Calculated properties

We ran r2SCAN+rVV10, from the Fermi surface on Li2HgBi (space group Fm-3m) and found that its average unscreened plasma frequency is 6.67 eV.
We ran r2SCAN, from the Fermi surface on SrZn2Sb2 (space group I4/mmm) and found that its average unscreened plasma frequency is 0.62 eV.
When RaGaSi5 (space group Pnma) is calculated with r2SCAN, from the Fermi surface, the average unscreened plasma frequency is 3.46 eV.